Simulation summary

orthorhombic CaMg₁₄CoO₁₆ (Pmmm); r2SCAN+U; ΔE_hull: 37 meV atom⁻¹; density: 3.74 g/cm^3
orthorhombic Y₆Sn₅ (Ibam); r²SCAN; E_form: -0.86 eV atom⁻¹
monoclinic Sc₆Ge₂SbTe₃ (C2/m); r²SCAN; stiffness matrix element C44: 64.3 GPa; stiffness matrix element C55: 41.0 GPa; stiffness matrix element C66: 37.1 GPa; stiffness matrix element C15: 10.7 GPa; stiffness matrix element C25: -5.4 GPa; stiffness matrix element C35: -4.3 GPa
hexagonal La₂O₃; QSGW with the vertex; quasiparticle band gap from QSGW including vertex corrections: 6.42 eV; lowest direct QP bandgap (QSGW incl. vertex correction): 6.55 eV; vs experiment: band gap = 5.8 eV (hexagonal); La2O3 (C-form, Ia-3): optical gap = 5.6 eV (film, onset of strong absorption, UV absorption edge)
Co3Pt (Imm2); r²SCAN; logarithmic derivative of the magnetic moment with respect to volume: 0.53; bulk modulus under hydrostatic loading: 228 GPa
orthorhombic Sr₂GeO₄ (Fddd), CB electrons; r2SCAN+SOC; absolute Seebeck coefficient S(T = 600 K) at doping level N = 1e+18 cm⁻³: -469 μV/K; absolute Seebeck coefficient S(T = 600 K) at doping level N = 1e+19 cm⁻³: -274 μV/K; absolute Seebeck coefficient S(T = 600 K) at doping level N = 1e+20 cm⁻³: -107 μV/K
orthorhombic MgMnFeS₃ (Pnma); r2SCAN+rVV10; density: 3.67 g/cm^3; signed distance to the hull of all other phases (positive above): 114 meV atom⁻¹; atomization energy per atom: 4.24 eV atom⁻¹
tetragonal Ag₂Pt₃Zn (P4/mmm); r²SCAN; min. optical phonon freq. at Γ (imag. as negative): 48.65 cm-1